DFT results

## Al2GaTe3 (C2/m, No. 12), T = 600 K
r2SCAN+rVV10 results
frequency at 50% cumulative lattice thermal conductivity: 38 cm⁻¹
frequency at 90% cumulative lattice thermal conductivity: 81 cm⁻¹

## CaZrO3 (R3c), at 600 K
r²SCAN results
frequency at 50% cumulative lattice thermal conductivity: 75 cm⁻¹
frequency at 90% cumulative lattice thermal conductivity: 245 cm⁻¹

## AlGaLa2O6 (C2/m, No. 12), T = 300 K
r²SCAN results
frequency at 50% cumulative lattice thermal conductivity: 83 cm⁻¹
frequency at 90% cumulative lattice thermal conductivity: 422 cm⁻¹

## Ni2O8SrV2 (I41cd, No. 110), T = 600 K
r2SCAN+U results
frequency at 50% cumulative lattice thermal conductivity: 51 cm⁻¹
frequency at 90% cumulative lattice thermal conductivity: 248 cm⁻¹

## Y3CrS6 (Pnnm), at 300 K
r²SCAN results
frequency at 50% cumulative lattice thermal conductivity: 63 cm⁻¹
frequency at 90% cumulative lattice thermal conductivity: 166 cm⁻¹

## OPSmZn (R-3m, No. 166), T = 300 K
r²SCAN results
frequency at 50% cumulative lattice thermal conductivity: 51 cm⁻¹
frequency at 90% cumulative lattice thermal conductivity: 118 cm⁻¹

## Cr2Mn3O12Si3 (Ia-3d, No. 230), T = 600 K
r2SCAN+U results
frequency at 50% cumulative lattice thermal conductivity: 61 cm⁻¹
frequency at 90% cumulative lattice thermal conductivity: 406 cm⁻¹

## Ba3F2Mn2O14V4 (C2/m, No. 12), T = 600 K
r2SCAN+U results
frequency at 50% cumulative lattice thermal conductivity: 45 cm⁻¹
frequency at 90% cumulative lattice thermal conductivity: 405 cm⁻¹